DFT results

formula & space group & case & functional & remark & result \\
\hline
Ca6GaN5 & P63/mcm & Ga on N's site, site 6g at 0.7 0 0.25 & r²SCAN with HSE06 band edges & further charges may be stable & number of unpaired spins in charge state +4 0.00; number of unpaired spins in charge state +3 1; number of unpaired spins in charge state +2 0.00 \\
Al$_2$Mg$_2$Se$_5$ & P$\bar{3}$m1 & substitutional fluorine on the selenium site (F$_{Se}$), 2d (1/3, 2/3, z) with z = 0.81 & r²SCAN+rVV10 with HSE06 band edges & - & number of unpaired spins in charge state +1 0.00; number of unpaired spins in charge state 0 1; number of unpaired spins in charge state -1 0.00 \\